Simulation summary

Q: What does PET-OMat-S (machine-learned potential) give for Ti2CGa MAX phase?
A: The unit cell volume is 110.6 Å³ and the number of formula units Z is 2.